First-principles data

- KAgO in I4/mmm, C on O's site, in the growth that favours it most: r2SCAN with HSE06 band edges defect formation energy with EF halfway between the VBM and CBM 8.40 eV
- Tl5SbSe6 in C2/m: r2SCAN+rVV10 intraband plasma frequency 1.61 eV, rms electron group velocity at EF 3.84 ×10⁵ m/s, interconnect figure of merit ρλ 77.3 ×10⁻¹⁶ Ω m², smallest principal plasma frequency 1.33 eV, maximum Drude plasma frequency 1.94 eV, ρλ product along the best axis 56.7 ×10⁻¹⁶ Ω m²
- BaAu2SnS4 in C222_1: r2SCAN + SOC spin splitting ΔEVB 0.00 meV, coefficient α of the SOC-induced valence-band spin splitting 0.20 eV Å, conduction-band spin splitting 0.00 meV, CB spin-splitting coefficient α 0.23 eV Å
- (11-20)-oriented 2H-YCuO2 surface in P6_3/mmc, 3.5 Å thick: hybrid DFT (HSE06) specific surface energy 0.81 J m⁻²
- Y3Sc3NiTe2 in P-62m: DFT (r2SCAN) DOS at EF 1.05 per eV per atom
- SrMgZn2 in R3m: optPBE-vdW volume 26.0 A^3/atom
- AgCoPdO4 in Imma, for T = 600 K: r2SCAN+U lattice thermal conductivity along the a axis 4.8 W/(m K), κL,b 5.6 W/(m K), lattice thermal conductivity κl in the c direction 4.1 W/(m K)
- Tl3WF7 in R3m: r2SCAN+U shortest W–F distance 2.00 Å, shortest Tl–F distance 2.67 Å